First-principles data

PbIn₂O₅ in Pnma (temperature: 300) was studied in r²SCAN, where its lattice thermal conductivity along c at 300 K by the Boltzmann equation in r2SCAN equals 1.16 W/(m K).
A Frenkel pair (V_F + F_i) in fluorite-type SrF₂ was studied in RPA+ on r2SCAN's orbitals, where its formation energy (far apart and fully charged) equals 2.36 eV.
BiGaS3 in Ama2 was studied in r2SCAN+rVV10, where its exfoliation energy equals 13.0 meV/Å², its exfoliation energy equals 31 meV/atom and its exfoliation energy from a better stacking equals 16.1 meV/Å².
Within r2SCAN+U, La₃YFe₄O₁₂ in Pm (300 K) is found to have a lattice thermal conductivity (a) of 5.0 W/(m K), a lattice thermal conductivity (b) of 4.5 W/(m K) and a lattice thermal conductivity (c) of 3.9 W/(m K).
Within r²SCAN, NiRh₆Pt₅ in Immm is found to have a plasma frequency of 5.88 eV, a rms Fermi velocity of 3.72 ×10⁵ m/s, a resistivity times mean free path of 5.94 ×10⁻¹⁶ Ω m², a lowest plasma frequency of 5.79 eV, a highest plasma frequency of 5.97 eV and a resistivity times mean free path along best axis of 5.66 ×10⁻¹⁶ Ω m².
V₂P in P6̄2m was studied in r²SCAN, where its permittivity at 633 nm (ε1) equals -7.4 and its permittivity at 633 nm (ε2) equals 26.
Sc2HfTiAs4 in P2/m was studied in r²SCAN, where its plasma frequency equals 2.41 eV, its rms Fermi velocity equals 3.61 ×10⁵ m/s, its resistivity times mean free path equals 34.6 ×10⁻¹⁶ Ω m², its lowest plasma frequency equals 1.51 eV, its highest plasma frequency equals 3.10 eV and its resistivity times mean free path along best axis equals 22.0 ×10⁻¹⁶ Ω m².
Ca₃Au in Cmcm was studied in r²SCAN, where its mean Bader charge (Ca) equals 1.00 e and its mean Bader charge (Au) equals -3.00 e.
Within HSE, Zn7V3O12(SO4)(OH)3 in P63mc is found to have a calculated band gap of 4.33 eV.
Within r2SCAN+U, Rb₂NpZrO₆ in Fm3̄m is found to have a calculated least direct gap of 2.59 eV and a calculated band gap with spin-orbit coupling of 2.31 eV.
BaMoO₄(001) deposited on WSe₂(0001) was studied in r2SCAN+rVV10, where its work of separation equals 0.30 J/m², its shortest distance across equals 3.11 Å and its interface dipole equals -0.01 eV.
NaCdPuCl₆ in P3̄1c was studied in r2SCAN+U, where its volume equals 27.8 Å³ per atom.
Within r2SCAN+U, BaSrNbWO₆ in F4̄3m (remark: has imaginary modes) is found to have a most imaginary phonon frequency of -66 cm-1 and a highest phonon frequency of 777 cm-1.
CsNdO2 in P63/mmc (at 600 K) was studied in r²SCAN, where its lattice thermal conductivity within one 100 nm grain (a) equals 2.6 W/(m K), its lattice thermal conductivity within one 100 nm grain (b) equals 2.6 W/(m K) and its lattice thermal conductivity within one 100 nm grain (c) equals 1.5 W/(m K).
Within r²SCAN, CaTiB₄ in P6/mmm is found to have a resistivity from phonons at 300 K (in the basal plane) of 12.79 μΩ cm, a resistivity from phonons at 300 K (along c) of 22.03 μΩ cm, an electron-phonon coupling constant λ of 0.358 and an electrons' mean free path at 300 K of 10.52 nm.
Within r2SCAN + spin-orbit coupling, holes in Cu₆TaNbS₈ in P4̄m2 is found to have a Seebeck coefficient at 600 K (doping 1e+18 per cm³) of 693 μV/K, a Seebeck coefficient at 600 K (doping 1e+19 per cm³) of 495 μV/K, a Seebeck coefficient at 600 K (doping 1e+20 per cm³) of 302 μV/K and a Seebeck coefficient at 600 K (doping 1e+21 per cm³) of 129 μV/K.